First-principles data

At the r2SCAN level, the (001) ordered ZnTe₀.₂Se₀.₈ surface (I-4m2) (outermost layer a half-occupied layer of Zn, subsurface Se, Zn, Se, Zn and Te, from the bulk band edges) shows a surface ionization potential (IP) of 5.38 eV.